DFT results

Within G₀W₀@HSE06, LaBi2O4Br [#123] is found to have a least direct gap by G0W0 from HSE06 of 3.30 eV and an excess of the least direct gap over the band gap by G0W0 from HSE06 of 0.60 eV.